Calculated properties

r2SCAN with independent particles and HSE06's gap, at 589 nm predicts that BaGe2O5 in Pbam, no. 55 has a birefringence Δn at 589 nm for a photon energy below the direct gap of 0.073 and a n at 589 nm (for ħω < direct Eg) of 1.96.